Calculated properties

formula & symmetry & system & method & remark & formation energy [eV per atom] & experiment \\
\hline
YSnSbO6 & P42nm & - & HSE06 & - & -2.1 & - \\
rhombohedral Li$_4$Ni$_3$FeO$_8$ & R$\bar{3}$m, No. 166 & - & r2SCAN+U & - & -1.6 & - \\
YInTe & P4/nmm & - & r2SCAN+rVV10 & - & -1.0 & - \\
monoclinic Pb$_3$GeO$_5$ & P2$_1$, No. 4 & - & r2SCAN & - & -1.5 & - \\
ZnMn2O4 & Imma & - & PBE & - & -1.5 & ZnMn2O4 (hetaerolite, I41/amd): formation enthalpy -1337 kJ/mol (298.15 K) \\
LiAlSiO4 & C2221 & - & r2SCAN & - & -3.0 & LiAlSiO4 (eucryptite): formation enthalpy -2115 kJ/mol, or -3.1315 eV/atom (298 K) \\
Hf3SSe4Te & Cm, monoclinic & - & PBE & doubtful: it includes the strain energy of another functional's geometry & -1.3 & - \\
orthorhombic Li$_2$MnTe$_2$ & Ibam, No. 72 & - & r2SCAN+rVV10 & - & -0.9 & - \\
rhombohedral AgCoCrS$_3$ & R3m, No. 160 & - & r2SCAN & - & -0.6 & - \\
trigonal Tm$_2$TeO$_6$ & P$\bar{3}$1m, No. 162 & - & r2SCAN+rVV10 & - & -2.6 & - \\
cubic Co & Fm$\bar{3}$m, No. 225 & no spin & r2SCAN & - & 0.5 & Co (β, fcc, Fm-3m): formation enthalpy 0.11 kcal/mol (298 K, relative to α hexagonal Co) \\
tetragonal Mn$_2$GeO$_4$ & I$\bar{4}$2m, No. 121 & - & r2SCAN+U & - & -2.0 & - \\
trigonal MgGeN$_2$ & P3m1, No. 156 & - & LDA & - & -0.7 & - \\
rhombohedral ScY$_2$GaN$_4$ & R$\bar{3}$m, No. 166 & - & PET-OMat-S (machine-learned potential) & - & -1.3 & - \\
tetragonal SrAu$_2$Sn$_2$ & I4/mmm, No. 139 & - & r2SCAN & - & -0.5 & - \\
monoclinic SrCaCu & P2$_1$/m, No. 11 & - & r2SCAN & - & -0.1 & - \\